r2SCAN predicts that Ti$_4$Ta$_2$NbMo$_2$ (space group P$\bar{1}$, no. 2) has an elastic stiffness constant C$_{44}$ of 56.9 GPa, an elastic stiffness constant C$_{55}$ of 56.4 GPa, an elastic stiffness constant C$_{66}$ of 56.8 GPa, an elastic stiffness constant C$_{14}$ of -13.3 GPa, an elastic stiffness constant C$_{15}$ of -3.3 GPa and an elastic stiffness constant C$_{16}$ of 8.3 GPa.

r2SCAN gives Zn$_4$SeS$_3$ (space group R3m, no. 160) an elastic stiffness constant C$_{11}$ of 129 GPa, an elastic stiffness constant C$_{12}$ of 51.6 GPa, an elastic stiffness constant C$_{13}$ of 43.0 GPa, an elastic stiffness constant C$_{33}$ of 139 GPa, an elastic stiffness constant C$_{44}$ of 29.6 GPa and an elastic stiffness constant C$_{14}$ of 12.6 GPa.

r2SCAN gives Ba3Ca2Mg7 (space group R-3m) an elastic stiffness constant C$_{11}$ of 34.7 GPa, an elastic stiffness constant C$_{12}$ of 16.3 GPa, an elastic stiffness constant C$_{13}$ of 12.4 GPa, an elastic stiffness constant C$_{33}$ of 47.1 GPa, an elastic stiffness constant C$_{44}$ of 11.2 GPa and an elastic stiffness constant C$_{14}$ of 0.2 GPa.

r2SCAN gives Ta$_5$FeRu$_4$ (space group P4/mmm, no. 123) an elastic stiffness constant C$_{11}$ of 411 GPa, an elastic stiffness constant C$_{12}$ of 164 GPa, an elastic stiffness constant C$_{13}$ of 186 GPa, an elastic stiffness constant C$_{33}$ of 357 GPa, an elastic stiffness constant C$_{44}$ of 80.1 GPa and an elastic stiffness constant C$_{66}$ of 83.0 GPa.

r2SCAN+rVV10 predicts that W$_2$SeS$_3$ (space group Pm, no. 6) has an elastic stiffness constant C$_{46}$ of -3.7 GPa.

r2SCAN gives Y$_6$RhZn$_5$ (space group Cmmm, no. 65) an elastic stiffness constant C$_{11}$ of 129 GPa, an elastic stiffness constant C$_{12}$ of 34.8 GPa, an elastic stiffness constant C$_{13}$ of 52.5 GPa, an elastic stiffness constant C$_{22}$ of 130 GPa, an elastic stiffness constant C$_{23}$ of 51.6 GPa and an elastic stiffness constant C$_{33}$ of 110 GPa.

r2SCAN predicts that Pd$_4$AgAu (space group Cmmm, no. 65) has an elastic stiffness constant C$_{11}$ of 193 GPa, an elastic stiffness constant C$_{12}$ of 146 GPa, an elastic stiffness constant C$_{13}$ of 152 GPa, an elastic stiffness constant C$_{22}$ of 196 GPa, an elastic stiffness constant C$_{23}$ of 145 GPa and an elastic stiffness constant C$_{33}$ of 194 GPa.

r2SCAN+rVV10 gives PdTe$_2$Se$_4$ (space group Cmmm, no. 65) an elastic stiffness constant C$_{44}$ of 4.5 GPa, an elastic stiffness constant C$_{55}$ of 28.6 GPa and an elastic stiffness constant C$_{66}$ of 7.4 GPa.

r2SCAN predicts that YCu$_4$Si$_2$ (space group Cmmm, no. 65) has an elastic stiffness constant C$_{44}$ of 89.1 GPa, an elastic stiffness constant C$_{55}$ of 48.1 GPa and an elastic stiffness constant C$_{66}$ of 92.4 GPa.

r2SCAN predicts that Ta$_4$GeSiC$_2$ (space group P$\bar{6}$m2, no. 187) has an elastic stiffness constant C$_{11}$ of 322 GPa, an elastic stiffness constant C$_{12}$ of 160 GPa, an elastic stiffness constant C$_{13}$ of 190 GPa, an elastic stiffness constant C$_{33}$ of 358 GPa and an elastic stiffness constant C$_{44}$ of 205 GPa.

r2SCAN gives ScCu$_2$Ga$_2$ (space group Immm, no. 71) an elastic stiffness constant C$_{11}$ of 114 GPa, an elastic stiffness constant C$_{12}$ of 79.1 GPa, an elastic stiffness constant C$_{13}$ of 91.8 GPa, an elastic stiffness constant C$_{22}$ of 208 GPa, an elastic stiffness constant C$_{23}$ of 61.1 GPa and an elastic stiffness constant C$_{33}$ of 205 GPa.

r2SCAN predicts that TbMn$_2$ (space group Cmcm, no. 63) has an elastic stiffness constant C$_{11}$ of 119 GPa, an elastic stiffness constant C$_{12}$ of 29.4 GPa, an elastic stiffness constant C$_{13}$ of 15.8 GPa, an elastic stiffness constant C$_{22}$ of 98.8 GPa, an elastic stiffness constant C$_{23}$ of 27.1 GPa and an elastic stiffness constant C$_{33}$ of 121 GPa.